Computed values

| formula | symmetry | functional | result |
|---|---|---|---|
| AlPS2Te2 | #1 | PBEsol | cell volume V (Z = 1) 162.6 Å³ |
| hexagonal tungsten carbide | - | revPBE | cell volume V 21.22 Å³; number of atoms in the cell 2 |